Computed values

Calculations on GdNaCs2P2 (space group #72) with r2SCAN yield a unit cell volume of 822.5 Å³ and a number of atoms in the cell of 24. Calculations on MgHg2MnTe4 (space group I-42m) with r2SCAN+rVV10 yield a conventional cell volume (16 atoms) of 534.9 Å³.